We ran DFT-r2SCAN on a substitutional lanthanum impurity at the hafnium site paired with a substitutional yttrium impurity at the hafnium site (La(Hf)–Y(Hf)) in ferroelectric orthorhombic hafnium dioxide (remark: the host may rearrange around La_Hf–Y_Hf(+2); the host may rearrange around La_Hf–Y_Hf(+1)) and found that its (+2/+1) CTL above the VBM is -0.16 eV.
When a vacancy on the oxygen sublattice (V(O)) in Li2TaNbO6 [P4mm] (crystallographic site 1a located at 0, 0, 0.71) is calculated with r²SCAN with HSE06 band edges (remark: further charges may be stable; The perfect crystal gains by a distortion that a defect or a carrier set off in another calculation, so it is probably unstable at 0 K, and these numbers are for the undistorted form), the (+2/+1) CTL above the VBM is 3.50 eV, the (+2/+1) CTL below the CBM is 0.04 eV, the (+1/0) CTL above the VBM is 3.53 eV and the (+1/0) CTL below the CBM is 0.01 eV.
We ran DFT-r2SCAN on a substitutional aluminum impurity at the silicon site paired with a substitutional carbon impurity at the nitrogen site (Al(Si)–C(N)) in sinoite (disilicon dinitride oxide) and found that its (0/−1) CTL above the VBM is 0.63 eV and its (−1/−2) CTL above the VBM is 3.18 eV.
We ran DFT-HSE06 on S on Si's site in Ca2SiS4 [Pnma] and found that its (−1/−2) CTL above the VBM is 2.41 eV, its (−1/−2) CTL below the CBM is 1.84 eV, its (−2/−4) CTL above the VBM is 3.49 eV and its (−2/−4) CTL below the CBM is 0.76 eV.